Within r2SCAN, GaCu2NiY (Imm2) is found to have an energy width ΔE of the hyperbolic window of 0.00 eV and an average interband ε₂ between 800 and 2500 nm of 46.
The (110) surface of Cu2CdSiTeSe3 (Cm) (ending in half a plane of Cd over Te, from the bulk band edges) was studied in HSE06, where its VBM depth below vacuum equals 5.17 eV.
Within r2SCAN, Sc4C2ON (I-4m2) is found to have a R(450 nm) of 28 %, a R(550 nm) of 32 %, a R(633 nm) of 31 % and a R(650 nm) of 31 %.
Within r2SCAN, BaTa2O6 (P-31m) (at 300 K) is found to have a median speed of the phonons responsible for heat conduction along the easiest heat-flow direction of 1.9 km/s and a median lifetime of heat-carrying phonons along the direction of highest thermal conductivity of 6.2 ps.
Within r²SCAN+rVV10, Ba4SbS2 (Cmcm) is found to have an elastic constant C44 of 11.5 GPa, an elastic constant C55 of 20.6 GPa and an elastic constant C66 of 28.9 GPa.
Within r²SCAN with HSE06 band edges, a nitrogen-on-oxygen substitution in Al3Sr3Ge2SbO14 (P321) (6g position, fractional coordinates 0.16, 0.7, 0.33, growth environment where the defect forms most readily) is found to have a formation energy in the +3 charge state with the Fermi level at the valence band maximum of 0.82 eV, a formation energy in the +2 charge state with the Fermi level at the valence band maximum of 1.00 eV, a formation energy in the +1 charge state with the Fermi level at the valence band maximum of 2.23 eV, a formation energy in the 0 charge state with the Fermi level at the valence band maximum of 3.55 eV and a formation energy in the -1 charge state with the Fermi level at the valence band maximum of 6.14 eV.
K2TiO3 (Cmcm) was studied in HSE06, where its theoretical bandgap energy equals 5.18 eV.
Within r²SCAN+rVV10 shifted to the HSE06 gap, ScAgTe2 (P-3m1) is found to have a theoretical onset energy in excess of the band gap Eg of 0.85 eV, an E_onset (direct absorption, α = 10/μm) of 1.74 eV, a direct contribution to the absorption coefficient at 589 nm of 30 per μm and a theoretical maximum power conversion efficiency of a 0.5 μm thick solar cell from direct absorption of 11.0 %.
Within r2SCAN, In3Yb (Pm-3m) is found to have a G-modulus of 33.2 GPa, an E of 82.1 GPa, a Poisson ratio (ν) of 0.24, a density of 8.80 g cm⁻³, a bulk modulus B of 51.8 GPa and a universal anisotropy index A^U of 0.10.
Within optB88-vdW, Ag2SrSe2 (P-3m1) is found to have a wavenumber of the lowest-lying optical phonon at the Brillouin zone centre (negative if imaginary) of 57.32 cm^-1.
Mo15N16 (Cm) was studied in r2SCAN, where its mean Bader atomic volume of molybdenum equals 10.7 Å³ and its mean Bader atomic volume of nitrogen equals 9.8 Å³.
WVNb2 (P4/mmm) was studied in r2SCAN, where its DOS(EF) equals 0.82 per eV per atom.
OsHgNaO4 (Cmcm) was studied in HSE06, where its theoretical bandgap energy equals 1.53 eV.
a film of LaCu2(10-11) on FeSi(100) was studied in r²SCAN+rVV10 with HSE06 band edges (remark: this method failed a lab check: a barrier's change between two metals on one substrate), where its Schottky barrier height for electrons equals 0.797 eV and its Schottky barrier height for holes equals 0.658 eV.
I4/m Hf5Te4(110) on R-3m Bi(0001) was studied in r²SCAN+rVV10, where its ideal work of separation (W_sep) equals 0.501 J m-2, its shortest interatomic distance across the interface equals 3.18 Å and its work function difference (Hf5Te4 minus Bi) equals -0.401 eV.
AgC12N2H8Cl (C2) was studied in r²SCAN+rVV10 and r²SCAN, where its dominant Raman mode frequency equals 116 cm^-1, its strongest Raman peak area as % of total spectral area equals 18, its Raman scattering efficiency S of the strongest mode equals 510 ×10⁻⁹ per cm per sr, its summed Raman efficiency ΣS_i (all peaks) equals 2800 ×10⁻⁹ per cm per sr and its average high-frequency dielectric constant ε∞ equals 3.56.
Within a search for surface states (r²SCAN), ordered Mg0.5Cd0.5GeP2 (I-4) (remark: may differ on a face or cut of like energy) is found to have a theoretical in-gap extent of unoccupied surface states below the bulk CBM of 0.70 eV, a theoretical energy by which filled surface states extend into the bandgap of 0.00 eV and a theoretical total in-gap energy width of surface states of 0.70 eV.
Within r2SCAN, Al3Ga8Ca12Si12AsN36 (P1) is found to have a G-modulus of 85 GPa and an E of 218 GPa.
CuSc3N (Imma) was studied in r2SCAN, where its DOS(EF) equals 0.70 per eV per atom.
Within r2SCAN, PuNpNa2N4 (P2/m) (T/K = 300) is found to have a κph of 6.2 W/(m·K), an isotopically pure lattice thermal conductivity of 6.2 W/(m·K), a lattice thermal conductivity of a polycrystal with 100 nm grains of 4.5 W/(m·K), a phonon thermal diffusivity of 2.6 mm²/s, an isochoric heat capacity per unit volume of 2.40 MJ/(m³ K) and a specific-heat-weighted anharmonic phonon linewidth in percent of frequency of 2.6.
alpha-nickel(II) pyrophosphate was studied in r²SCAN+U, where its G-modulus equals 66.6 GPa, its E equals 172 GPa, its Poisson ratio (ν) equals 0.29, its density equals 4.09 g cm⁻³, its bulk modulus B equals 135 GPa and its universal anisotropy index A^U equals 0.47. Experimentally, Ni2P2O7 (β, C2/m) has a density of 4.1698 g/cm³ (single crystal, 853 K, X-ray density, high-temperature Weissenberg X-ray).
A neutral aluminum vacancy in BiAl2SbO8 (Cmmm) (supercell size: 24 atoms) was studied in PBE0-1/3, where its total spin magnetic moment of the cell equals 3 μB and its maximum local spin moment equals 0.723 μB.
Ni6VTa (Cmmm) (ε_[100] = +2%, uniaxial) was studied in HISS, where its theoretical bandgap energy equals 0.00 eV.
CaZnAs2 (P4/nmm) was studied in r2SCAN, where its imaginary part of the interband dielectric function at 3 eV equals 7.9 and its imaginary part of the interband dielectric function at 5 eV equals 14.
Within HSE06, TiIrGeSi (P4mm) is found to have an enthalpy of formation of -0.46 eV per atom.
Within r²SCAN+rVV10, SrMnO3(111) on hexagonal MoS2(0001) is found to have an ideal work of separation (W_sep) of 0.362 J m-2, a shortest interatomic distance across the interface of 3.13 Å and an interfacial dipole energy of -0.791 eV.
Within r²SCAN+rVV10, Sn2(SO4)F2·H2O (P2_1/c) is found to have a hull distance of 81 meV/atom, a cohesive energy of 4.20 eV per atom, a density of 4.14 g cm⁻³ and an E_form (SOC) of -1.641 eV per atom.
Antisite bismuth on the titanium sublattice in Bi2Ti4O11 (bismuth tetratitanate) (C2/c) (Wyck. 8f, x/a = 0.15, y/b = 0.26, z/c = 0.02) was studied in HSE06, where its (-/+) defect level above the top of the valence band equals 1.91 eV and its (-/+) defect level below the bottom of the conduction band equals 1.68 eV.
Within r²SCAN+rVV10, CsCuO(100) on triclinic HfZrO4(001) [baddeleyite (001)] is found to have an ideal work of separation (W_sep) of 1.17 J m-2, a shortest interatomic distance across the interface of 2.11 Å and an interfacial dipole energy of -2.42 eV.
Cs2NaVH6 (P-3m1) was studied in r2SCAN, where its hull distance equals 55 meV/atom, its cohesive energy equals 2.34 eV per atom and its density equals 2.84 g cm⁻³.
BiIn2Sr (P4/mmm) was studied in r²SCAN+rVV10 (remark: metallic, and in good metals electrons carry most of the heat), where its K/μ equals 2.14, its longitudinal elastic wave velocity (vl) equals 2.89 km/s, its transverse wave speed cT equals 1.55 km/s, its mean sound velocity vm equals 1.73 km/s, its θ_Debye equals 167 K and its κph,min equals 0.35 W/(m·K).
Within PBEsol, In3Ni2IrMg3 (P-62m) is found to have a N(E) within ~0.2 eV of EF of 0.443 states/eV per atom, a GH of 40.58 GPa, a polycrystalline Young's modulus (Hill) of 106.4 GPa, a stiffness matrix element C11 of 164.4 GPa, a stiffness matrix element C12 of 67.03 GPa and a stiffness matrix element C13 of 73.06 GPa.